Calculated properties

According to PBE, wurtzite ZnS (space group P63mc) (+0.8% biaxial strain in the (0001) plane) has a theoretical direct gap Eg,dir of 2.053 eV. In the lab, unstrained ZnS (2H, P63mc) shows a band gap of 3.91 eV (2 K, gap at Gamma).
At the GW (G0W0 from PBE) level, ZnO (zinc oxide) (space group No. 216) ([111] axis strained by -4.5%, remaining dimensions unchanged) shows a theoretical electronic band gap of 1.88 eV. Measurements on unstrained ZnO (zinc blende, F-43m) find a band gap of 3.27 eV.
At the r2SCAN level, SnPd2 (space group No. 62) shows a shear modulus of 22 GPa and a Young modulus of 63 GPa.
At the HSE06 level, BeNaH3 (space group No. 19) shows a ΔHf of -0.23 eV atom⁻¹.